First-principles data

formula  space group  theory  result
tetragonal Ba₂MnNbO₆  I4/mmm, tetragonal  r2SCAN+U  basal-plane hole effective mass 2.2 m0; m_h* (∥ c) 0.33 m0
C6H15N3OP2  P-3  r2SCAN+rVV10  basal-plane hole effective mass 24 m0
rhombohedral Bi₂Ge₂Te₅  R3m, rhombohedral  r2SCAN+rVV10  basal-plane hole effective mass 0.77 m0; m_h* (∥ c) 2.5 m0
monoclinic C₇H₄OCl₂  P2₁, monoclinic  r2SCAN+rVV10  hole effective mass along the a axis 1.4 m0; m*_h,b 5.6 m0; hole effective mass m_h* normal to the (001) plane 30 m0
monoclinic Ba₂Ti₃Nb₄O₁₈  P2₁/c, monoclinic  r2SCAN  hole effective mass at 10° from the a axis 6.8 m0; m*_h,b 20 m0; hole effective mass at 10° from the normal to the ab plane 23 m0
monoclinic CsMnMo₂O₈  C2/m, monoclinic  r2SCAN+U  hole effective mass at 7° from the normal to the bc plane 12 m0; m*_h,b 39 m0
Fr2KGa3F12  R-3m  r2SCAN  basal-plane hole effective mass 18 m0; m_h* (∥ c) 43 m0
orthorhombic K₂CuSb  Cmcm, orthorhombic  r2SCAN+rVV10  m_h* (∥ c) 1.6 m0; hole effective mass along the a axis 2.0 m0; m*_h,b 2.2 m0
monoclinic CuCrF₅  C2/c, monoclinic  r2SCAN+U  m_h* (∥ c) 2.8 m0; m*_h,b 3.2 m0
monoclinic Ag₂Sc₂SnS₆  C2/m, monoclinic  r2SCAN  m*_h (∥ [101̄]) 0.56 m0; hole mass 2° off [101] 0.72 m0; m*_h,b 1.8 m0
trigonal Pb₂Bi₂Te₄S  P3̄m1, trigonal  r2SCAN+rVV10  basal-plane hole effective mass 0.28 m0; m_h* (∥ c) 1.5 m0
monoclinic Na₃PaGe₂S₆  C2/m, monoclinic  r2SCAN  hole effective mass along the a axis 0.59 m0; m*_h,b 0.68 m0; hole effective mass m_h* normal to the (001) plane 11 m0
tetragonal K₅AgO₂Se  P4/mmm, tetragonal  r2SCAN+rVV10  basal-plane hole effective mass 2.4 m0; m_h* (∥ c) 11 m0
SrCoF4  Ama2  r2SCAN+U  hole effective mass along the a axis 13 m0
trigonal CsCaTbCl₆  P312, trigonal  r2SCAN+rVV10  basal-plane hole effective mass 6.6 m0; m_h* (∥ c) 7.3 m0
monoclinic KBaSiO₃(OH)  P2₁, monoclinic  r2SCAN  m*_h (∥ [101̄]) 3.5 m0; hole mass 3° off [101] 5.9 m0; m*_h,b 6.2 m0
tetragonal BaCuSb  I4₁md, tetragonal  r2SCAN+rVV10  basal-plane hole effective mass 1.1 m0; m_h* (∥ c) 0.22 m0
monoclinic KBiMgS₃  P2₁/m, monoclinic  r2SCAN+rVV10  m*_h,b 0.83 m0; hole mass 2° off [101] 3.4 m0; m*_h (∥ [101̄]) 16 m0
rhombohedral Sr₈AsP₃Br₄  R3̄m, rhombohedral  r2SCAN+rVV10  basal-plane hole effective mass 2.5 m0; m_h* (∥ c) 5.7 m0
triclinic C₁₆H₂₄B₂P₂  P1̄, triclinic  r2SCAN+rVV10  hole effective mass at 14° from the b axis 1.5 m0; hole mass 15° off [111] 2.5 m0; hole mass 17° off [101̄] 27 m0
orthorhombic Li₃IrH₄  Cmcm, orthorhombic  r2SCAN  hole effective mass along the a axis 0.093 m0; m_h* (∥ c) 17 m0; m*_h,b 25 m0
C12H22F3OP  Cc  r2SCAN+rVV10  hole effective mass at 8° from the normal to the bc plane 10 m0; hole effective mass m_h* at 8° from [001] 19 m0
Rb2BeSiSe4  Fddd  r2SCAN+rVV10  hole effective mass along the a axis 0.87 m0; m*_h,b 0.96 m0; m_h* (∥ c) 13 m0
monoclinic Bi₁₄O₁₆(SeO₄)₅  C2, monoclinic  r2SCAN  m*_h,b 6.6 m0; hole effective mass at 21° from the normal to the ab plane 7.9 m0; hole mass 9° off [101̄] 10 m0
monoclinic AgTiF₆  C2/m, monoclinic  r2SCAN+rVV10  hole mass 27° off [101] 6.3 m0; m*_h,b 11 m0; hole mass 4° off [101̄] 18 m0
monoclinic calcium tetrafluoroborate (Ca(BF₄)₂)  C2/m, monoclinic  r2SCAN+rVV10  m*_h,b 4.4 m0; hole mass 8° off [101̄] 15 m0; hole mass 20° off [101] 43 m0
orthorhombic FrHgCmSe₃  Cmcm, orthorhombic  r2SCAN+rVV10  hole effective mass along the a axis 0.43 m0; m_h* (∥ c) 1.9 m0; m*_h,b 4.5 m0
triclinic C₂₀H₁₀La₂O₁₈  P1̄, triclinic  r2SCAN+rVV10  m*_h,b 2.1 m0
SrAuO2  C2/m  r2SCAN  hole effective mass along the a axis 1.0 m0; m*_h,b 1.6 m0; m_h* (∥ c) 3.2 m0
trigonal Tl₃Sc(PO₄)₂  P3̄m1, trigonal  r2SCAN  basal-plane hole effective mass 6.6 m0; m_h* (∥ c) 3.8 m0
Ruddlesden–Popper Ba₃Sn₂O₇  -  r2SCAN  basal-plane hole effective mass 4.4 m0; m_h* (∥ c) 2.5 m0
Ba2Ag3US6  C2/m  r2SCAN+rVV10  hole mass 4° off [101] 0.61 m0; m*_h,b 2.2 m0; hole mass 17° off [101̄] 6.3 m0